First-principles data

Crystal & Symmetry & System & Method & Surface energy [J/m2] \\
\hline
calcium magnesium nitride (CaMg$_2$N$_2$) & P$\bar{3}$m1, No. 164 & (0001) surface, Mg-terminated, with N beneath & r²SCAN & 0.95 \\